crystal; symmetry; case; method; calculated VBM–CBM gap [eV]; expt.
WC-type RuB; -; (10-10)-plane biaxial strain: +2%, cell clamped out of plane; SCAN; 0.00; -
BaZnMnF7; P21/c; -; HSE06; 3.62; -
AgMgGaTe3; Cm; -; HSE06; 1.05; -
wurtzite CdO; -; uniaxial [11-20] strain of +2%, laterally clamped; AM05; 0.00; unstrained CdO (Fm-3m): optical gap = 2.5 eV (direct)
Hf7SnV8W4O48; P1; -; HSE06; 4.70; -
Cs2Se; Pnma; -; HSE06; 2.91; -
ordered Ta0.5Nb0.5W3; Imm2; (010) surface plane, film thickness 11.2 Å; HSE06; 0.00; -
MnNi2ZnN; P4/mmm; -; r²SCAN; 0.00; -
Hg3PuS2Cl6; C2/m; -; HSE06; 2.09; -
Mn3Cr2Nb(PO4)6; P1; -; HSE06; 1.50; -
Au2CuIn4; R-3m; -; HSE06; 0.00; -
BaCaZn; I4mm; (110) surface, 13.6 Å film; optB86b-vdW; 0.00; -
Pt5SiP; P4/mmm; -; HSE12; 0.00; -
tetragonal BaO2; I4/mmm; -; GW (G₀W₀@r2SCAN); 4.71; -
Mn2F7; C2/c; -; HSE06; 0.57; -
Cu5AuGe5BO18; P1; -; r2SCAN+U; 1.76; -